Calculated properties

PET-OMat-S (machine-learned potential) gives Ti2RuNiSi2 (space group P21/m) a conventional cell volume of 166.7 Å³ and a number of formula units Z of 2.
rMS-RPBEl predicts that Ta₃CuAu₂Zn₆ (space group Cmmm) has a conventional cell volume (24 atoms) of 364.8 Å³.
PET-MAD-S 1.6 (machine-learned potential) gives Sn₅S₃Se₂ (space group Immm) a conventional cell volume of 516.3 Å³ and a number of formula units Z of 2.
r2SCAN meta-GGA gives NbMoSn₂ (space group P2₁) a conventional cell volume of 154.6 Å³ and a number of formula units Z of 2.
PBEsol+SOC predicts that PtAu₂ (space group P3̄m1) has a conventional cell volume of 48.56 Å³ and a number of formula units Z of 1.
DFT-LDA predicts that HfNi₄Au (space group F4̄3m) has a conventional cell volume (Z = 4) of 295.0 Å³.
r2SCAN+U gives CaMnB₂O₅ (space group P2₁/c) a conventional cell volume of 782.6 Å³ and a number of formula units Z of 8.
MACE-MPA-0 (machine-learned potential) gives ThZn₂ (space group P6/mmm) a conventional cell volume of 63.97 Å³ and a number of formula units Z of 1.
GGA-PBEsol predicts that BiInO₃ (bismuth indate) (space group Pnma) has a conventional cell volume (20 atoms) of 273.3 Å³.
HSE06+D3(BJ) predicts that ZrSnS₂Se₂ (space group Cm) has a conventional cell volume of 278.7 Å³ and a number of atoms in the cell of 12.
RPBE predicts that Al₂Nb (space group P6/mmm) has a conventional cell volume (3 atoms) of 49.95 Å³.
SG4 gives WN (tungsten mononitride) (space group P6₃mc) a conventional cell volume of 46.25 Å³ and a number of formula units Z of 2.
HSE06 hybrid DFT gives Zr₂AlC MAX phase a conventional cell volume (8 atoms) of 137.8 Å³.
GGA-PBE gives ZrSn₃S₇Te (space group R3m) a conventional cell volume (hexagonal axes) of 927.0 Å³, a number of atoms in the cell of 36 and a volume per atom of 25.75 Å³.
GGA-PBE predicts that La₂HfN₂O₂ (space group P6̄m2) has a conventional cell volume of 114.0 Å³, a number of formula units Z of 1 and a volume per atom of 16.28 Å³.
PBE+D3(BJ) predicts that Ga₄TeSe₃ (space group P3m1) has a conventional cell volume (8 atoms) of 205.9 Å³ and a volume per atom of 25.74 Å³.